La3Ga3Si (Imm2) / r2SCAN meta-GGA / shortest Ga–Si distance: 2.44 Å / first-neighbor distance r(Ga–Ga): 2.51 Å / shortest La–Ga distance: 3.21 Å / shortest La–Si distance: 3.21 Å
C6H10Cl2N4 (P21/c) / r²SCAN+rVV10 / shortest H–N distance: 1.02 Å / shortest C–H distance: 1.08 Å / shortest C–N distance: 1.32 Å / shortest H–Cl distance: 2.14 Å